Formula; Space group; System; Functional; Remark; Result
Am2ZnBaO5; #140; -; DFT-r2SCAN; -; electron effective mass 3.70 m0
Zr7Li8N12; #12; -; DFT-r2SCAN; -; ΔHf -1.46 eV/atom
PtIrRh; #107; -; DFT-HSE06; -; computed band-gap energy 0.00 eV
GaHfIr2; #139; -; DFT-r2SCAN; -; "closest Ir–Ga contact distance 2.75 angstrom; closest Ir–Hf contact distance 2.75 angstrom"
SnGeTe2; #11; -; Boltzmann equation in r²SCAN+rVV10; -; "r2SCAN BTE coherent share of κ_lat at 300 K 4.00 %; ratio of maximum to minimum directional lattice thermal conductivity at 300 K from the Boltzmann transport equation with the r2SCAN functional 4.83; lattice thermal conductivity along the least conductive direction at 300 K (BTE, r2SCAN) 0.61 W m⁻¹ K⁻¹; mean ratio of phonon line width to phonon frequency at 300 K (DFT-BTE, r2SCAN) 1.50 %; κl,avg (300 K, phonon BTE, r2SCAN) 1.67 W m⁻¹ K⁻¹"
La4As2PTe; #10; -; r²SCAN+rVV10; -; "ε2^inter(3 eV) 7.6; ε2^inter(5 eV) 7.7"
SnInMg; #10; -; DFT-r2SCAN; -; V/N 24.5 Å^3/atom
Ga2Ag4Ca3; #12; -; DFT-r2SCAN; -; "ε1 at 633 nm -11; ε2 at 633 nm 16"
Ge3TeSe2; P3m1; electrons; r²SCAN + SOC; The undoped crystal's own electrons and holes change the coefficient by 10 μV/K or more up to 10¹⁸ per cm³ at 600 K and up to 10¹⁹ at 900 K, and the second set's often at heavier doping and lower temperature too. Those values hang on the gap, and on giving electrons and holes the same relaxation time. r2SCAN usually makes a gap too narrow. HSE06 gives these bands a gap of 0.55 eV; peak τ-scaled power factor σS²/τ at 300 K 19 ×10¹⁰ W/(m K² s)
Bi2Zr3Te; #63; -; DFT-r2SCAN; -; computed band-gap energy 0.00 eV
TlAgSeCl6; P312; -; r²SCAN+rVV10; -; "electron effective mass mn* (density of states) 5.0 m0; NC (300 K) 2.8e+20 per cm³; energy offset of the second conduction band from the first 0.00 eV; mh* 2.3 m0; m*_DOS,h 3.4 m0; effective density of states for holes at T = 300 K 1.6e+20 per cm³"
3R-MoS2; R3m; interstitial Mo; DD-RSH-CAM; -; "ZPL energy for electron capture by the +2 charge state 0.88 eV; relaxation energy for electron capture in charge state +2 0.05 eV; luminescence band maximum for radiative capture of an electron by the defect with charge +2 0.83 eV; full width at half maximum of the emission band at 300 K for electron capture at charge +2 0.11 eV"